Computed values

r2SCAN+rVV10 predicts that Cs3LaY2Se6 (C2/m) has a shortest Y–Se distance of 2.90 angstrom, a shortest La–Se distance of 3.01 angstrom and a shortest Cs–Se distance of 3.53 angstrom. r2SCAN with HSE06 band edges gives Zr substituting for Bi in Bi5O7(NO3) (pentabismuth heptaoxide nitrate) (P21/c, No. 14) (4e site (0.35, 0.69, 0.91), in equilibrium with the decomposition products of the host) (remark: further charges may be stable) a formation energy with the Fermi level at midgap of 1.62 eV. DFT (r2SCAN) predicts that interstitial F at the Ti(0001)/4H-SiC(0001) interface (3.05×10¹⁴/cm²) (remark: a lone dopant may differ; an idealized interface; this method failed its lab check on Si and Ge) has a change in n-type Schottky barrier height (doped − undoped) of 0.01 eV. DFT (r2SCAN) gives RuZn8Ge7As12P4 (P1, No. 1) a mean atomic volume of 21.7 A^3/atom.